DFT results

Calculations on rhombohedral Zn2P2Se6 (space group R-3, No. 148) with r2SCAN+rVV10 yield a modulus of rigidity of 18 GPa and a tensile modulus of 46 GPa.

Calculations on Ba2AuO3 (space group Cmcm) with r2SCAN yield a modulus of rigidity of 34.9 GPa, a tensile modulus of 91.0 GPa, a negative ratio of transverse to axial strain of 0.31, a density of 7.77 g/cm3, a B of 72.9 GPa and a universal anisotropic index of 0.64.

Calculations on orthorhombic CuCs3Cl5 (space group Ibam, No. 72) with r2SCAN+rVV10 yield a modulus of rigidity of 8.2 GPa, a tensile modulus of 20.8 GPa, a negative ratio of transverse to axial strain of 0.27, a density of 3.55 g/cm3, a B of 15.0 GPa and a universal anisotropic index of 0.45.

Calculations on KGeON (space group Pca21) with r2SCAN yield a modulus of rigidity of 38.3 GPa, a tensile modulus of 99.6 GPa, a negative ratio of transverse to axial strain of 0.30, a density of 3.88 g/cm3, a B of 81.2 GPa and a universal anisotropic index of 1.5.

Calculations on trigonal Ta2Ni4O9 (space group P-3c1, No. 165) with r2SCAN+U yield a modulus of rigidity of 77.2 GPa, a tensile modulus of 204 GPa, a negative ratio of transverse to axial strain of 0.32, a density of 7.73 g/cm3, a B of 192 GPa and a universal anisotropic index of 0.05.

Calculations on tetragonal PdMoZrHf (space group P4mm, No. 99) with r2SCAN yield a modulus of rigidity of 53.0 GPa, a tensile modulus of 143 GPa, a negative ratio of transverse to axial strain of 0.35, a density of 10.7 g/cm3, a B of 157 GPa and a universal anisotropic index of 0.23.

With r2SCAN, we obtain for hexagonal Al6Ga2Rh (space group P-62m, No. 189) a modulus of rigidity of 47.1 GPa, a tensile modulus of 121 GPa, a negative ratio of transverse to axial strain of 0.28, a density of 4.60 g/cm3, a B of 88.1 GPa and a universal anisotropic index of 0.68.

Calculations on trigonal Lu2O2S (space group P-3m1, No. 164) with r2SCAN yield a modulus of rigidity of 76 GPa and a tensile modulus of 193 GPa.

With r2SCAN, we obtain for orthorhombic Ag4La3Si4 (space group Immm, No. 71) a modulus of rigidity of 46 GPa and a tensile modulus of 117 GPa.

Calculations on trigonal NiBaTeO6 (space group P312, No. 149) with r2SCAN+U yield a modulus of rigidity of 47.7 GPa, a tensile modulus of 124 GPa, a negative ratio of transverse to axial strain of 0.30, a density of 5.40 g/cm3, a B of 102 GPa and a universal anisotropic index of 0.99.

Calculations on monoclinic CuSr8N2 (space group C2/m, No. 12) with r2SCAN+rVV10 yield a modulus of rigidity of 3.8 GPa, a tensile modulus of 10.2 GPa, a negative ratio of transverse to axial strain of 0.35, a density of 2.82 g/cm3, a B of 11.4 GPa and a universal anisotropic index of 4.6.

Calculations on tetragonal GaBP2 (space group I-42d, No. 122) with r2SCAN+rVV10 yield a modulus of rigidity of 96 GPa and a tensile modulus of 228 GPa.

With r2SCAN, we obtain for SrMg6Ge2 (space group P4/mmm) a modulus of rigidity of 32.7 GPa, a tensile modulus of 78.9 GPa, a negative ratio of transverse to axial strain of 0.21, a density of 3.02 g/cm3, a B of 45.1 GPa and a universal anisotropic index of 0.06.

Calculations on monoclinic Al24MnCr (space group C2/m, No. 12) with r2SCAN yield a modulus of rigidity of 66.1 GPa, a tensile modulus of 156 GPa, a negative ratio of transverse to axial strain of 0.18, a density of 3.02 g/cm3, a B of 81.6 GPa and a universal anisotropic index of 0.03.

Calculations on cubic VTl3S4 (space group I-43m, No. 217) with r2SCAN+rVV10 yield a modulus of rigidity of 8.6 GPa, a tensile modulus of 23.6 GPa, a negative ratio of transverse to axial strain of 0.37, a density of 6.23 g/cm3, a B of 30.0 GPa and a universal anisotropic index of 5.0. When it is measured, the density is 6.24 g/cm³ (cubic).

Calculations on monoclinic Au2Ag3Pd2 (space group C2/m, No. 12) with r2SCAN yield a modulus of rigidity of 37.9 GPa, a tensile modulus of 104 GPa, a negative ratio of transverse to axial strain of 0.37, a density of 13.3 g/cm3, a B of 139 GPa and a universal anisotropic index of 1.1.